[r²SCAN] Sn3CoLa (space group I4mm, no. 107): bare conduction-electron plasma energy Ep = 3.04 eV, smallest principal Drude plasma energy ħω_p = 2.97 eV, first (lowest) plasmon energy = 13.68 eV, localized surface plasmon resonance quality factor −ε1/ε2 at 633 nm = 0.06, absorptance averaged over the solar spectrum in the opaque limit = 43 %, luminous transmittance of a 10 nm thick film = 22 %
[r2SCAN+U] CoAgFr2F6 (space group Immm, no. 71): energy above the hull (EAH) = 0.0 meV atom⁻¹, ρ = 6.84 g/cc, ΔHf (incl. SOC) = -2.352 eV per atom
[r2SCAN+rVV10 with HSE06 band edges] F-43m BN(100) on Pm-3m KMgF3(100): valence band offset of BN with respect to KMgF3 = 4.72 eV, conduction band offset of BN with respect to KMgF3 = 0.718 eV
[r2SCAN+rVV10] anti-Th3P4-type Bi3Tb4: bulk modulus = 65 GPa